Computed values

## chekhovichite (Bi2Te2O5(TeO3)2)
r2SCAN meta-GGA results
electronic part of the relative permittivity (εel): 5.01
ionic dielectric constant ε_ion: 21.9
optical refractive index: 2.24
birefringence Δn: 0.078
normal-incidence reflectance below the band gap: 0.146
αel: 36.3 Å³ per formula unit
experiment: Bi2Te2O5(TeO3)2 (chekhovichite, P21): refractive index = 2.5 (at 589 nm, middle principal value)

## Fr2In4O7 (P-31m, no. 162)
r2SCAN meta-GGA results
average Bader charge of Fr: 0.83 e
average Bader charge of In: 1.87 e
average Bader charge of O: -1.31 e

## La2Y2S3 (C2/m, no. 12)
r2SCAN+rVV10 results
abs. cross section per particle volume (small sphere in water, 400–700 nm): 37 μm²/μm³
abs. cross section per particle volume (small sphere in water, 700–1350 nm): 7.3 μm²/μm³

## Ca4Mg4Fe3H22 (P-43m, no. 215)
r2SCAN meta-GGA results
bulk-to-shear modulus ratio: 1.38
speed of longitudinal sound waves: 7.14 km/s
transverse acoustic velocity: 4.34 km/s
Debye sound velocity vD: 4.79 km/s
Debye temperature TD: 690 K
κL,min: 2.1 W/(m K)